WC run on SrCa3S4 (space group Cmmm) finished: calculated VBM–CBM gap = 2.27 eV
HSE run on CrGeAsO (space group #26) finished: calculated VBM–CBM gap = 0.00 eV
HSE06+D3(BJ) run on W2SSe3 (space group P3m1) finished: calculated VBM–CBM gap = 1.41 eV
r²SCAN+rVV10 run on chalcopyrite CuAlTe₂ finished: calculated VBM–CBM gap = 1.70 eV [experimental value: band gap 2.06 eV]
r²SCAN+rVV10 run on Tl3RuBr7 (space group P1) finished: calculated VBM–CBM gap = 0.18 eV
DD-r²SCANH run on In₂GaP₃ (space group #119), (001) biaxial strain, ε = -2.25% finished: calculated VBM–CBM gap = 1.72 eV
TASK run on Sb₃InSe₂S₂Te₂ (space group #8) finished: calculated VBM–CBM gap = 0.84 eV
r²SCAN+rVV10 run on LiAgBa₂Br₆ (space group #14) finished: calculated VBM–CBM gap = 3.72 eV
HSE run on Cs₂AgNp₃S₈ (space group #1) finished: calculated VBM–CBM gap = 0.86 eV
sX-LDA run on TiSSe₄O₁₂ (space group #2) finished: calculated VBM–CBM gap = 2.67 eV
HSE run on CsSbTeO₆ (space group #149) finished: calculated VBM–CBM gap = 4.50 eV
HSE run on CuAsTe (space group Pnma) finished: calculated VBM–CBM gap = 0.00 eV